{"formula": "ordered MoS0.5Se1.5", "sg": "P-1, triclinic", "xc": "rev-vdW-DF2", "E_f [eV atom⁻¹]": -0.7}
{"formula": "CaNb2O4", "sg": "Pbcm, orthorhombic", "xc": "an independent-particle absorption spectrum (r2SCAN+rVV10, shifted to HSE06's gap)", "computed absorption onset offset E_onset − E_g [eV]": 0.22, "optical anisotropy Δn (589 nm)": 1.270, "index of refraction n for 589 nm light": 3.10}
{"formula": "B6As5Sb", "sg": "Pm, monoclinic", "case": "(100)-plane biaxial strain: -2%", "xc": "PBEsol", "direction-averaged hole mass m_h (harmonic mean) [m_0]": 0.237, "strain energy [meV/atom]": 12.43, "mean biaxial stress (tension positive) [GPa]": -7.125}
{"formula": "(0001)-oriented La2Pd6B surface", "sg": "R-3m, rhombohedral", "case": "15.4 Å thick film", "xc": "HSEsol", "E_vac − E_F [eV]": 3.9}
{"formula": "La2BeGeSiB", "sg": "P63mc, hexagonal", "xc": "PBEsol", "atomic volume [Å^3/atom]": 18}
{"formula": "KHfH2Cl8", "sg": "P-1", "xc": "HSE06", "largest sphere-integrated Cl moment magnitude [Bohr magnetons]": 0.39}
{"formula": "Ta2Ru5Co", "sg": "P4/mmm", "xc": "r2SCAN+rVV10", "DOS within ~0.4 eV of E_F [states/eV per atom]": 1.065}
{"formula": "Ba2Ag5In4", "sg": "Fmmm, orthorhombic", "xc": "r2SCAN", "V_zz(Ba) [×10²¹ V/m²]": 4.42, "asymmetry parameter of the electric field gradient at Ba": 0.89, "Ba quadrupolar coupling constant C_Q (absolute value) [MHz]": 25.2, "highest zero-field quadrupole resonance frequency of the Ba nuclei [MHz]": 14.2, "V_zz(In) [×10²¹ V/m²]": -12.0, "asymmetry parameter of the electric field gradient at In": 0.19}